Calculated properties

the lithium manganese tin arsenide Li3Mn2SnAs [P4mm, #99] (start: HSE06) was studied in G₀W₀@HSE06, where its CBM exchange splitting (G0W0, HSE06 starting point) equals 0.00 eV and its energy separation between spin-up and spin-down valence band maxima from one-shot GW on HSE06 equals 0.00 eV.